{"formula": "HgAsP", "sg": "P3m1", "xc": "DFT (LDA)", "remark": "doubtful: it relaxed to a cell whose proportions differ from the given one's by over 8%", "cell volume V (3 atoms) [Å³]": 65.98}
{"formula": "In2Au3RhLu2", "sg": "P-4m2, No. 115", "xc": "DFT (r2SCAN)", "unit-cell volume [Å³]": 156.1, "number of formula units Z": 1}
{"formula": "gadolinium pyrosilicate", "sg": "C2/m, No. 12", "xc": "DFT-PBEsol", "volume of the unit cell [Å³]": 293.7, "number of formula units Z": 2}
{"formula": "sodium ferrite", "sg": "C2/m, No. 12", "xc": "DFT (r2SCAN)", "remark": "doubtful", "volume of the conventional unit cell (8 atoms) [Å³]": 83.76}
{"formula": "WNbCN", "sg": "P3m1, No. 156", "xc": "rSCAN", "cell volume [Å³]": 43.05, "number of formula units Z": 1}
{"formula": "wurtzite ZnTe", "sg": "P63mc", "xc": "PW91", "unit-cell volume [Å³]": 118.1, "number of atoms in the cell": 4}
{"formula": "InFeMn", "sg": "Pnma, No. 62", "xc": "DFT (r2SCAN)", "unit-cell volume [Å³]": 189.9, "number of atoms in the cell": 12}
{"formula": "ordered Al0.75Ga0.25P0.25Sb0.75", "sg": "Pm, No. 6", "xc": "DFT (r2SCAN)", "cell volume (16 atoms) [Å³]": 433.5}
{"formula": "Zn5CdS5Se", "sg": "P3m1, No. 156", "xc": "DFT (r2SCAN)", "conventional cell volume [Å³]": 250.6, "number of atoms in the cell": 12, "volume per atom [Å³]": 20.89}
{"formula": "LiBa4LaIr2O12", "sg": "R-3m", "xc": "DFT (r2SCAN)", "volume of the unit cell (hexagonal axes) [Å³]": 885.0, "number of formula units Z": 3}
{"formula": "VTaO4", "sg": "R-3m", "xc": "r2SCAN+rVV10", "unit cell volume (hexagonal axes, 18 atoms) [Å³]": 175.5}
{"formula": "NaK3ZrSe4", "sg": "P-43m", "xc": "DFT (r2SCAN)", "unit cell volume [Å³]": 458.9, "number of atoms in the cell": 9}